DFT results

Task: estimate the GGA-PBEsol result for ordered In₀.₇₅Ga₀.₂₅N in No. 12.
Answer: unit-cell volume (32 atoms) 376.5 Å³

Q: What does r²SCAN give for CoLi₅Ni₂Si₄ in No. 164?
A: The unit-cell volume (12 atoms) is 138.6 Å³.

Task: estimate the PET-OMAD-S+D3(BJ) (machine-learned potential) result for Li4NaF5 in I4/mmm.
Answer: unit-cell volume (20 atoms) 176.6 Å³

Q: What does r2SCAN+U give for CrCu₂O₅ in No. 12?
A: The unit-cell volume is 400.0 Å³, the number of atoms in the cell is 32 and the volume per atom is 12.50 Å³.

Q: What does r²SCAN give for Pt₄Ti in No. 87?
A: The unit-cell volume is 152.2 Å³ and the number of atoms in the cell is 10.

Task: estimate the GGA-PBEsol result for Ag₆Ba₂PbSn in No. 38.
Answer: unit-cell volume 507.2 Å³ and number of formula units Z 2

Q: What does MACE-MPA-0 (machine-learned potential) give for L12 Pd₃Sc in No. 221?
A: The unit-cell volume (Z = 1) is 65.64 Å³.

Q: What does PET-OMat-S (machine-learned potential) give for AgZn₂Zr in No. 225?
A: The unit-cell volume (Z = 4) is 272.7 Å³.

Q: What does HSE give for Rb₂SbScTe₄ in No. 10?
A: The unit-cell volume is 286.4 Å³ and the number of formula units Z is 1.

Q: What does r²SCAN give for Cu₃TaZn₂ in No. 123?
A: The unit-cell volume is 79.32 Å³ and the number of atoms in the cell is 6.

Task: estimate the r²SCAN result for Zr4IrCu in I422.
Answer: unit-cell volume (12 atoms) 233.5 Å³ and volume per atom 19.46 Å³

Task: estimate the r2SCAN+rVV10 result for Be₃Ca₂F₁₂O₄SSr₂ in No. 1.
Answer: unit-cell volume 286.1 Å³, number of atoms in the cell 24 and volume per atom 11.92 Å³

Task: estimate the GFN1-xTB (tight binding) result for C₆Ti₅V in No. 12.
Answer: unit-cell volume (24 atoms) 226.7 Å³ and volume per atom 9.446 Å³

Q: What does GGA-PBE give for face-centered cubic elemental silver?
A: The unit-cell volume (4 atoms) is 71.28 Å³.

Task: estimate the r²SCAN result for CuGeMg₂ in No. 216.
Answer: unit-cell volume (Z = 4) 271.2 Å³

Q: What does r2SCAN+U give for hexagonal yttrium orthoferrite in No. 194?
A: The unit-cell volume is 126.2 Å³, the number of formula units Z is 2 and the volume per atom is 12.62 Å³.

Q: What does GGA-PBE give for LiMg in No. 187?
A: The unit-cell volume (Z = 1) is 42.52 Å³.

Task: estimate the GGA-PBEsol result for As₂Li₂PbSr in No. 164.
Answer: unit-cell volume (6 atoms) 132.8 Å³ and volume per atom 22.13 Å³

Task: estimate the GGA-PBEsol result for Cu6TaNbTe8 in P-42m.
Answer: unit-cell volume (16 atoms) 402.2 Å³ and volume per atom 25.14 Å³

Q: What does GGA-PBE give for C₃Pb₂Ti in No. 156?
A: The unit-cell volume (Z = 1) is 103.3 Å³.

Task: estimate the r²SCAN result for K2CuRhCl6 in Fm-3m.
Answer: unit-cell volume (40 atoms) 904.8 Å³ and volume per atom 22.62 Å³

Task: estimate the r²SCAN result for AlCa₃N in No. 221.
Answer: unit-cell volume (Z = 1) 117.2 Å³

Q: What does PET-MAD-S 1.6 (machine-learned potential) give for Al₆As₃P₂Sb in No. 8?
A: The unit-cell volume (24 atoms) is 555.3 Å³ and the volume per atom is 23.14 Å³.

Task: estimate the HSE result for LaNi₂P₂ in No. 139.
Answer: unit-cell volume (Z = 2) 151.0 Å³

Q: What does optB88-vdW give for BN (boron nitride) in No. 187?
A: The unit-cell volume (4 atoms) is 35.84 Å³.

Task: estimate the optB88-vdW result for Ge₅Pb₃ in No. 25.
Answer: unit-cell volume (Z = 1) 250.2 Å³ and volume per atom 31.28 Å³

Q: What does r²SCAN give for As₂Fr₂Ga₂O₇ in No. 44?
A: The unit-cell volume (26 atoms) is 522.1 Å³.

Task: estimate the r2SCAN+D3(BJ)-ATM result for ordered Sn₀.₅Ge₀.₅S₀.₅Se₁.₅ in No. 11.
Answer: unit-cell volume (12 atoms) 289.9 Å³

Q: What does GGA-PBEsol give for BHf₄N₃ in No. 221?
A: The unit-cell volume (8 atoms) is 94.63 Å³.

Q: What does r²SCAN give for Bi2TiAlO6 in P4/mmm?
A: The unit-cell volume is 114.9 Å³ and the number of formula units Z is 1.

Q: What does GGA-PBE give for PbSnO3 in I4/m?
A: The unit-cell volume is 730.4 Å³ and the number of atoms in the cell is 40.

Q: What does r²SCAN give for ordered K₂.₅Li₂.₅Sb in No. 166?
A: The unit-cell volume (hexagonal axes) is 1447 Å³, the number of atoms in the cell is 36 and the volume per atom is 40.19 Å³.